First-principles data

trigonal InGa2Al3P6 in P3m1, trigonal / optB88-vdW / unit cell volume (Z = 1): 261.7 Å³ / volume per atom: 21.81 Å³
Ti4Bi2SbAs5 in Pm / r2SCAN / unit-cell volume: 232.3 Å³ / number of atoms in the cell: 12 / volume per atom: 19.36 Å³
BaAs in P-6m2 / PBEsol / volume of the unit cell: 139.4 Å³ / number of formula units Z: 2 / volume per atom: 34.85 Å³
rhombohedral Sn3PbSi in R3m, rhombohedral / r2SCAN / volume of the unit cell (hexagonal axes, 30 atoms): 995.7 Å³
orthorhombic LaIrGe2 in Cmcm, orthorhombic / r2SCAN / unit-cell volume: 334.1 Å³ / number of formula units Z: 4 / volume per atom: 20.88 Å³
Li3AsSe4 in P-43m / PBEsol / unit cell volume: 190.1 Å³ / number of formula units Z: 1
hexagonal SrPtP in P-6m2, hexagonal / HISS / cell volume (Z = 1): 65.26 Å³ / volume per atom: 21.75 Å³
EuIG (EuIG) / r²SCAN+U / unit-cell volume: 1962 Å³ / number of atoms in the cell: 160
tetragonal ZrCu4Ge2 in P42/mnm, tetragonal / r2SCAN / unit cell volume: 198.2 Å³ / number of formula units Z: 2
orthorhombic Tl3In2O5(OH)5 in Pnma, orthorhombic / r²SCAN+rVV10 / cell volume (Z = 4): 887.2 Å³
rhombohedral KCr(CO3)2 in R-3, rhombohedral / r²SCAN+U / conventional cell volume (hexagonal axes, 30 atoms): 359.1 Å³
As3PTe2S3 in P21/m / r²SCAN+D4 / cell volume V (18 atoms): 515.5 Å³
rhombohedral Na2PbSnCl6 in R3, rhombohedral / PBEsol+D3 / conventional cell volume (hexagonal axes, Z = 3): 807.7 Å³ / volume per atom: 26.92 Å³
monoclinic Sn2GeO4 in P21/c, monoclinic / r²SCAN+rVV10 / volume of the unit cell (14 atoms): 204.1 Å³
tetragonal Cs2PuBr5Cl in I4mm, tetragonal / r²SCAN+rVV10 / cell volume (18 atoms): 644.2 Å³ / volume per atom: 35.79 Å³
trigonal CaMn2Bi2 in P-3m1, trigonal / PET-OMat-S (machine-learned potential) (remark: not the ground state) / unit cell volume (5 atoms): 140.3 Å³ / volume per atom: 28.06 Å³